When Rh(001)/lithium niobate-structured LiTaO3(10−10) is calculated with r²SCAN+rVV10 with HSE06 band edges, the barrier height ΦBn is 1.79 eV. We ran r²SCAN+rVV10 with HSE06 band edges on tetragonal BaO2(001) with a tetragonal Mn3Ga(001) overlayer (remark: this method failed a lab check: a barrier's change between two metals on one substrate) and found that its barrier height ΦBn is 2.95 eV and its barrier height ΦBp is 0.91 eV. We ran r²SCAN with hybrid band edges on a Mg0.8Ga0.2O1.1/Si stack (remark: a learned potential made the glass; this method failed its lab check) and found that its conduction band discontinuity (Mg0.8Ga0.2O1.1 relative to Si) is 0.791 eV and its valence band discontinuity (hole barrier) is 3.429 eV. When Fm-3m Ni(100) on P3121 Te(10-10) is calculated with r²SCAN+rVV10 with HSE06 band edges (remark: this method failed a lab check: a barrier's change between two metals on one substrate), the barrier height ΦBn is 0.223 eV and the barrier height ΦBp is 0.189 eV.